Simulation summary

[r2SCAN] Ti6InAl (P-6m2): mean Bader atomic volume of titanium = 15.0 Å³, mean Bader atomic volume of indium = 26.1 Å³, mean Bader atomic volume of aluminum = 22.6 Å³
[r2SCAN+rVV10] Ag3OsI2Br6 (C2/m): mean Bader atomic volume of silver = 20.3 Å³, mean Bader atomic volume of osmium = 15.3 Å³, mean Bader atomic volume of iodine = 40.4 Å³, mean Bader atomic volume of bromine = 30.2 Å³
[r2SCAN+U] CsNi2F6 (Fd-3m): mean Bader atomic volume of cesium = 35.8 Å³, mean Bader atomic volume of nickel = 7.7 Å³, mean Bader atomic volume of fluorine = 13.3 Å³
[r2SCAN+rVV10] Fr2USe4 (I4/mmm): mean Bader atomic volume of francium = 44.2 Å³, mean Bader atomic volume of uranium = 18.7 Å³, mean Bader atomic volume of selenium = 38.1 Å³